crystal, space group, functional, remark, formation energy [eV per atom], experiment
orthorhombic LaAlN2, P2_12_12_1, PBEsol, -, -1.36, -
gamma-LiV2O5, -, r2SCAN+U, -, -2.44, -
tetragonal Y4CuZn3, P4/mmm, r2SCAN, -, -0.34, -
trigonal LaAgZnAs2, P3m1, PBEsol, -, -0.68, -
tetragonal Cu2PdZn4, I4/mmm, PET-OMAD-S (machine-learned potential), -, -0.17, -
rhombohedral SrPdPt3Ag, R3m, PET-OMAD-S (machine-learned potential), -, -0.40, -
monoclinic Mg3Zn5Pt4O16, P2/m, HSE06, -, -1.42, -
Mg16NS15, Fmm2, r2SCANh, -, -1.55, -
trigonal Sn2S2SeTe, P3m1, LAK, doubtful: it includes the strain energy of another functional's geometry, -0.27, -
ScZrBi, I4/mmm, r2SCAN, -, -0.57, -
tetragonal La3Ge, I4/mmm, r2SCAN, -, -0.40, -
beta-gallium(III) oxide, C2/m, PBEsol, -, -1.93, "formation enthalpy -1089.1 kJ/mol (monoclinic, 298 K)"
monoclinic Sr2CaNpO6, P2_1/c, r2SCAN, -, -3.31, -
LaFeB4, Pbam, r2SCAN, -, -0.38, -
NbRh3In2, P4/mmm, SevenNet-0 (machine-learned potential), doubtful: it relaxed to a cell whose proportions differ from the given one's by over 8%, -0.44, -
orthorhombic Cs2RuCl2F4, Fmmm, r2SCAN, -, -2.25, -
orthorhombic CoOF (cobalt oxyfluoride), Pmn2_1, r2SCAN+U, -, -1.60, -
monoclinic Zr8CO3, C2/m, r2SCAN, -, -1.62, -
monoclinic LaSc3As4Se4, Pm, MACE-MPA-0 (machine-learned potential), -, -1.25, -
Ca2AgPtIn4, Amm2, optB88-vdW, doubtful: it includes the strain energy of another functional's geometry, -0.52, -
monoclinic Sc2Zr4Sn3C3, C2/c, r2SCAN, -, -0.86, -
monoclinic FeNiSb4, P2/m, r2SCAN, -, -0.06, -
monoclinic In36RuTe17Se18, Cm, r2SCAN+rVV10, -, -0.47, -
PaCo3P, I4mm, r2SCAN, -, -0.55, -